At the hybrid DFT (HSE06) level, Sr3Y(BO3)3 (R-3) shows a unit cell volume (hexagonal axes) of 1267 Å³, a number of atoms in the cell of 96 and a volume per atom of 13.20 Å³.
According to DFT (r2SCAN), Sn4Si3Ge3 (Cm) has a unit-cell volume of 526.4 Å³, a number of formula units Z of 2 and a volume per atom of 26.32 Å³.
According to DFT (r2SCAN), Cu9O8 (P-1) has a cell volume of 203.5 Å³ and a number of atoms in the cell of 17.
At the MACE-MPA-0 (machine-learned potential) level, Ir21B6Sn2 (Fm-3m) shows a unit cell volume (116 atoms) of 1517 Å³ and a volume per atom of 13.08 Å³.
At the DFT (r2SCAN) level, Li3NbS3Se (R3m) shows a unit cell volume (hexagonal axes) of 678.2 Å³, a number of formula units Z of 3 and a volume per atom of 28.26 Å³.
According to r2SCAN+rVV10, Cs2HI (R-3m) has a unit-cell volume (hexagonal axes, Z = 3) of 515.0 Å³.
At the DFT (LDA) level, ordered Al0.25In0.75OF (P3m1) shows a unit cell volume (12 atoms) of 166.7 Å³.
According to DFT (PBE), LiBeBN2 (P42/m) has a conventional cell volume of 91.20 Å³, a number of atoms in the cell of 10 and a volume per atom of 9.120 Å³.